DFT results

At the the learned potential PET-MAD, at its own relaxed structure and not DFT's level, AgAuO$_2$ [C2/m] shows a volume in a learned potential, at its own relaxed structure of 14.54 Å³ per atom, a formation energy in a learned potential, at its own relaxed structures of -0.166 eV per atom and an energy above rivals in a learned potential, at its own relaxed structures of 45 meV per atom.